{"compound": "Rb6InAs3", "space_group": "P21/m, #11", "method": "r2SCAN+rVV10", "nearest neighbours (In–As) [Å]": 2.57, "nearest neighbours (Rb–Rb) [Å]": 3.40, "nearest neighbours (Rb–As) [Å]": 3.42}
{"compound": "LaFeN3", "space_group": "P-1", "method": "r2SCAN", "log moment slope with log volume": 1.13, "hydrostatic bulk modulus [GPa]": 98.6}
{"compound": "2H-MoS2", "space_group": "P63/mmc", "system": "As on Mo's site", "method": "r2SCAN+rVV10 with HSE06 band edges", "zero phonon line (electron capture at charge 0) [eV]": 1.10, "relaxation energy (electron capture at charge 0) [eV]": 0.06, "emission peak if radiative (electron capture at charge 0) [eV]": 1.05, "emission width at 300 K (electron capture at charge 0) [eV]": 0.13}
{"compound": "CoGa3(111) deposited on CsS(010)", "method": "r2SCAN+rVV10 with HSE06 band edges", "remark": "this method failed a lab check: a barrier's change between two metals on one substrate", "electron barrier [eV]": 2.15, "hole barrier [eV]": 0.55}
{"compound": "Sr6Al7O16F", "space_group": "I-42d, #122", "system": "H_{i}, in the growth that favours it most", "method": "r2SCAN with HSE06 band edges", "formation energy with Fermi level at valence band top (charge +1) [eV]": -2.17, "formation energy with Fermi level at valence band top (charge -1) [eV]": 5.17}
{"compound": "cooperite (PtS)", "method": "PBEsol", "remark": "without LO-TO splitting", "highest zone-center phonon [cm-1]": 477}
{"compound": "HfRhIr", "space_group": "P63/mmc, #194", "method": "r2SCAN", "permittivity at 633 nm (ε1)": 8.5, "permittivity at 633 nm (ε2)": 21}
{"compound": "TiV5Cr2", "space_group": "I4/mmm, #139", "method": "MACE-MPA-0 (machine-learned potential)", "elastic constant C44 [GPa]": 34.95, "Poisson's ratio (Hill average)": 0.382, "longitudinal speed of sound in a polycrystal [km/s]": 6.273, "transverse speed of sound in a polycrystal [km/s]": 2.742, "elastic Debye temperature [K]": 389.9}